DFT results

Calculations on holes in Cs3HSe2O8 (C2/m) with r2SCAN with spin–orbit coupling (remark: The holes are so heavy that they may hop rather than move in bands, which the calculation assumes) yield a thermopower S with 1e+18 carriers/cm³ at 300 K of 783 μV K⁻¹, a thermopower S with 1e+19 carriers/cm³ at 300 K of 584 μV K⁻¹, a thermopower S with 1e+20 carriers/cm³ at 300 K of 386 μV K⁻¹ and a thermopower S with 1e+21 carriers/cm³ at 300 K of 190 μV K⁻¹.

Calculations on p-type conduction in stannite Cu₂HgS₄Sn with r2SCAN with spin–orbit coupling (remark: The undoped crystal's own electrons and holes change the coefficient by 10 μV/K or more up to 10¹⁹ per cm³ at 300 K, up to 10²⁰ at 600 K and up to 10²⁰ at 900 K, and the second set's often at heavier doping and lower temperature too. Those values, of which some even have their sign reversed, hang on the gap, and on giving electrons and holes the same relaxation time. r2SCAN usually makes a gap too narrow. HSE06 gives these bands a gap of 0.70 eV) yield a thermopower S with 1e+18 carriers/cm³ at 300 K of -48 μV K⁻¹, a thermopower S with 1e+19 carriers/cm³ at 300 K of 148 μV K⁻¹, a thermopower S with 1e+20 carriers/cm³ at 300 K of 190 μV K⁻¹ and a thermopower S with 1e+21 carriers/cm³ at 300 K of 69 μV K⁻¹.

Calculations on holes in AgCuIn2S4 (I-4) with HSE06 with spin–orbit coupling yield a thermopower S with 1e+18 carriers/cm³ at 300 K of 600 μV K⁻¹, a thermopower S with 1e+19 carriers/cm³ at 300 K of 405 μV K⁻¹, a thermopower S with 1e+20 carriers/cm³ at 300 K of 222 μV K⁻¹ and a thermopower S with 1e+21 carriers/cm³ at 300 K of 73 μV K⁻¹.

Calculations on p-type conduction in barium metasilicate (BaSiO₃) (R-3m) with HSE06 with spin–orbit coupling yield a thermopower S with 1e+18 carriers/cm³ at 300 K of 580 μV K⁻¹, a thermopower S with 1e+19 carriers/cm³ at 300 K of 383 μV K⁻¹, a thermopower S with 1e+20 carriers/cm³ at 300 K of 196 μV K⁻¹ and a thermopower S with 1e+21 carriers/cm³ at 300 K of 64 μV K⁻¹.